First-principles data

Within r2SCAN, quasi-harmonic to first order, at constant pressure, with the electrons' part, if any, Rh$_4$RuLa$_2$B$_4$ (Fmmm, No. 69) is found to have a heat capacity at constant pressure at 300 K (r2SCAN) of 234 J/(mol K).

MgTb$_2$BaO$_5$ (Pnma, No. 62) was studied in r2SCAN, quasi-harmonic to first order, at constant pressure, with the electrons' part, if any, where its heat capacity at constant pressure at 300 K (r2SCAN) equals 188.1 J/(mol K).

Ga$_2$Ca$_5$Sb$_6$ (Pbam, No. 55) was studied in r2SCAN+rVV10, quasi-harmonic to first order, at constant pressure, with the electrons' part, if any, where its heat capacity at constant pressure at 300 K (r2SCAN) equals 318 J/(mol K).

In$_4$CdSb$_4$S (R3m, No. 160) was studied in r2SCAN+rVV10, quasi-harmonic to first order, at constant pressure, with the electrons' part, if any, where its heat capacity at constant pressure at 300 K (r2SCAN) equals 241 J/(mol K).

Within r2SCAN, quasi-harmonic to first order, at constant pressure, with the electrons' part, if any, hafnon (hafnium silicate) (HfSiO4) is found to have a heat capacity at constant pressure at 300 K (r2SCAN) of 100.2 J/(mol K).

Within r2SCAN+rVV10, quasi-harmonic to first order, at constant pressure, with the electrons' part, if any, BeCdSe$_2$ (Pna2$_1$, No. 33) is found to have a heat capacity at constant pressure at 300 K (r2SCAN) of 89.2 J/(mol K).

Within r2SCAN, quasi-harmonic to first order, at constant pressure, with the electrons' part, if any, HfTi3N4 (Pm-3m) is found to have a heat capacity at constant pressure at 300 K (r2SCAN) of 159.2 J/(mol K).

Within r2SCAN, quasi-harmonic to first order, at constant pressure, with the electrons' part, if any, Ga$_5$Cu$_3$Y$_2$ (Ibam, No. 72) is found to have a heat capacity at constant pressure at 300 K (r2SCAN) of 246 J/(mol K).

o-MAX AlMo$_2$TiC$_2$ was studied in r2SCAN, quasi-harmonic to first order, at constant pressure, with the electrons' part, if any, where its heat capacity at constant pressure at 300 K (r2SCAN) equals 117.6 J/(mol K).

Hf3Ni2Si3 (Cmcm) was studied in r2SCAN, quasi-harmonic to first order, at constant pressure, with the electrons' part, if any, where its heat capacity at constant pressure at 300 K (r2SCAN) equals 183.2 J/(mol K).

α-bismuth oxide (Bi2O3) (P2$_1$/c, No. 14) was studied in r2SCAN, quasi-harmonic to first order, at constant pressure, with the electrons' part, if any, where its heat capacity at constant pressure at 300 K (r2SCAN) equals 108.0 J/(mol K). As measured, Bi2O3 (P21/c) has a heat capacity of 110 J/(mol K) (293 to 373 K, mean over 20-100 C).

cubic K3Bi (Fm-3m) was studied in r2SCAN+rVV10, quasi-harmonic to first order, at constant pressure, with the electrons' part, if any, where its heat capacity at constant pressure at 300 K (r2SCAN) equals 106.0 J/(mol K).

beta-brass (ZnCu) (Pm$\bar{3}$m, No. 221) was studied in r2SCAN, quasi-harmonic to first order, at constant pressure, with the electrons' part, if any, where its heat capacity at constant pressure at 300 K (r2SCAN) equals 49.8 J/(mol K). In experiments on ZnCu (Pm-3m), the heat capacity is 49.2 J/(mol K) (298 K).

wolframite-type scandium niobate (ScNbO4) was studied in r2SCAN, quasi-harmonic to first order, at constant pressure, with the electrons' part, if any, where its heat capacity at constant pressure at 300 K (r2SCAN) equals 112.8 J/(mol K).

Within r2SCAN, quasi-harmonic to first order, at constant pressure, with the electrons' part, if any, NdNbO4 (C2/c) is found to have a heat capacity at constant pressure at 300 K (r2SCAN) of 119.4 J/(mol K).

Sn$_2$Nb$_3$Ti$_3$ (R32, No. 155) was studied in r2SCAN, quasi-harmonic to first order, at constant pressure, with the electrons' part, if any, where its heat capacity at constant pressure at 300 K (r2SCAN) equals 198.4 J/(mol K).